{"compound": "monoclinic SnWO4", "space_group": "Cc, no. 9", "method": "r²SCAN", "net magnetic moment [μB/formula unit]": 0.00}
{"compound": "rhombohedral La6HfO12", "space_group": "R-3, no. 148", "method": "r²SCAN", "magnetic moment [μB per formula unit]": 2.00}
{"compound": "tetragonal MnReRh4Al6", "space_group": "I4/mmm, no. 139", "method": "GGA-PBEsol", "remark": "another spin order may be lower", "net magnetic moment [μB per formula unit]": 2.91}
{"compound": "orthorhombic KSr4SiS4", "space_group": "Pban, no. 50", "method": "r²SCAN", "total magnetic moment [μB per formula unit]": 0.00}
{"compound": "orthorhombic AcPd2Al", "space_group": "Cmcm, no. 63", "method": "r²SCAN", "magnetic moment per formula unit [μB]": 0.00}
{"compound": "trigonal Zr3Pb2C2", "space_group": "P-3m1, no. 164", "method": "r²SCAN", "total spin moment [μB/formula unit]": 0.00}
{"compound": "HfZnAl2", "space_group": "P3121", "method": "r²SCAN", "net moment [μB/formula unit]": 0.00}
{"compound": "rhombohedral Sc2MnAlO6", "space_group": "R3, no. 146", "method": "GGA-PBEsol", "remark": "another spin order may be lower", "magnetic moment per formula unit [μB]": 4.0}
{"compound": "tetragonal Na2SnBi", "space_group": "P4/mmm, no. 123", "method": "r²SCAN+rVV10", "net moment m per formula unit [μ_B]": 0.00}
{"compound": "monoclinic NbSeSCl2", "space_group": "Cm, no. 8", "method": "r²SCAN+rVV10", "total magnetic moment [μB per formula unit]": 0.00}
{"compound": "trigonal Mn2Au2OS3", "space_group": "P3m1, no. 156", "method": "r²SCAN", "remark": "the magnetic order is undecided", "net moment [μB/formula unit]": 0.00}
{"compound": "FeCo3Pt", "space_group": "P21/m", "method": "r²SCAN", "net moment m per formula unit [μ_B]": 8.84}